With MACE-MPA-0 (machine-learned potential), we obtain for NaSO2 [P2/c] a conventional cell volume of 259.3 Å³ and a number of atoms in the cell of 16.
Calculations on orthorhombic Ag$_2$Nb$_3$TeS$_6$ [Amm2] with r2SCAN meta-GGA yield a conventional cell volume (Z = 2) of 474.2 Å³.
Calculations on rhombohedral InBGaAl$_2$N$_5$ [R3m] with PET-OMAD-S (machine-learned potential) yield a conventional cell volume (hexagonal axes, 30 atoms) of 320.8 Å³.
With r2SCAN meta-GGA, we obtain for triclinic Rb$_2$Hg$_3$Sn$_2$S$_8$ [P$\bar{1}$] a conventional cell volume (15 atoms) of 441.9 Å³ and a volume per atom of 29.46 Å³.
With PET-OMat-S (machine-learned potential), we obtain for tetragonal TaRhAuZn [I$\bar{4}$m2] a conventional cell volume (8 atoms) of 126.0 Å³.
With vdW-DF2, we obtain for Na3AsS2Se2 [P21] a conventional cell volume of 415.0 Å³ and a number of atoms in the cell of 16.
With DFT (PBEsol), we obtain for LiNbO3-type LiTaO$_3$ a conventional cell volume (hexagonal axes) of 315.9 Å³, a number of formula units Z of 6 and a volume per atom of 10.53 Å³.
With PET-OMat-S (machine-learned potential), we obtain for trigonal SrBeSbH [P3m1] a conventional cell volume (Z = 1) of 77.00 Å³ and a volume per atom of 19.25 Å³.
Calculations on orthorhombic Sr$_2$BiVO$_6$ [Cmc2$_1$] with r2SCAN meta-GGA yield a conventional cell volume of 662.0 Å³ and a number of atoms in the cell of 40.
With PET-MAD-S 1.6 (machine-learned potential), we obtain for rhombohedral BaSrBiAsO$_6$ [R3] a conventional cell volume (hexagonal axes) of 423.3 Å³ and a number of atoms in the cell of 30.
Calculations on rhombohedral TaVMo$_2$O$_{11}$ [R3m] with HSE06+D3 yield a conventional cell volume (hexagonal axes, 45 atoms) of 661.8 Å³.
With r2SCAN+U+rVV10, we obtain for Fe3(OH)9·H2O [P21] a conventional cell volume of 373.4 Å³ and a number of formula units Z of 2.
With DFT (PBEsol), we obtain for monoclinic W$_2$TaMo$_3$ [P2/m] a conventional cell volume (Z = 1) of 94.69 Å³.
With HSE06 hybrid DFT, we obtain for tetragonal BaAuSi$_3$ [I4mm] a conventional cell volume (10 atoms) of 204.2 Å³ and a volume per atom of 20.42 Å³.
With DFT (PBEsol), we obtain for CaTaNO2 [Pmc2_1] a conventional cell volume of 124.8 Å³, a number of atoms in the cell of 10 and a volume per atom of 12.48 Å³.
Calculations on rhombohedral CsCrTe$_2$ [R$\bar{3}$m] with r2SCAN+rVV10 yield a conventional cell volume (hexagonal axes) of 386.3 Å³ and a number of formula units Z of 3.
Calculations on hexagonal CaMoN$_2$ [P6$_3$/mmc] with PBEsol+U yield a conventional cell volume of 88.36 Å³ and a number of formula units Z of 2.
Calculations on tetragonal Sr$_3$Sc$_2$Li$_2$O$_5$Se$_2$ [I4/mmm] with DFT (PBEsol) yield a conventional cell volume of 449.8 Å³, a number of formula units Z of 2 and a volume per atom of 16.06 Å³.
With DFT-LDA, we obtain for tetragonal Ru$_5$Be$_3$ [I4/mcm] a conventional cell volume (32 atoms) of 352.3 Å³.
Calculations on cubic NbCoNiAl [F$\bar{4}$3m] with DFT (PBEsol) yield a conventional cell volume (Z = 4) of 206.1 Å³ and a volume per atom of 12.88 Å³.
With PET-MAD-S 1.6 (machine-learned potential), we obtain for Zr5Bi4 [P63/mcm] a conventional cell volume of 430.6 Å³ and a number of atoms in the cell of 18.
Calculations on hexagonal Y$_2$TiLi$_6$ [P6/mmm] with MACE-MPA-0 (machine-learned potential) yield a conventional cell volume (Z = 1) of 193.1 Å³.
With r2SCAN meta-GGA, we obtain for monoclinic Ba$_2$CaB$_2$SeS$_5$ [Cm] a conventional cell volume of 543.4 Å³ and a number of atoms in the cell of 22.
Calculations on orthorhombic TlNbO$_4$ [Pnc2] with r2SCAN+D3(BJ)-ATM yield a conventional cell volume of 153.3 Å³ and a number of formula units Z of 2.
With DFT-LDA, we obtain for HgAt2 [P42/nmc] a conventional cell volume of 247.8 Å³, a number of formula units Z of 2 and a volume per atom of 41.29 Å³.
With HSE06 hybrid DFT, we obtain for CdZnSi2SbP3 [P1] a conventional cell volume (8 atoms) of 176.7 Å³.
Calculations on monoclinic Dy$_2$MoO$_6$ [C2/c] with r2SCAN meta-GGA yield a conventional cell volume of 912.2 Å³ and a number of formula units Z of 8.
With PBE+D3(BJ), we obtain for Sn5S8Se2 [P3m1] a conventional cell volume of 345.3 Å³, a number of atoms in the cell of 15 and a volume per atom of 23.02 Å³.
Calculations on tetragonal LaNiRuSi$_2$ [I$\bar{4}$m2] with TM yield a conventional cell volume (10 atoms) of 166.1 Å³.
Calculations on Nb3RuB7 [Cmcm] with r2SCAN meta-GGA yield a conventional cell volume of 417.6 Å³ and a number of formula units Z of 4.
Calculations on tetragonal Co$_3$Ni$_4$ [I4/mmm] with r2SCAN meta-GGA yield a conventional cell volume of 148.4 Å³, a number of formula units Z of 2 and a volume per atom of 10.60 Å³.
With DFT (PBE), we obtain for cubic Se [Im$\bar{3}$m] a conventional cell volume of 149.9 Å³ and a number of atoms in the cell of 6.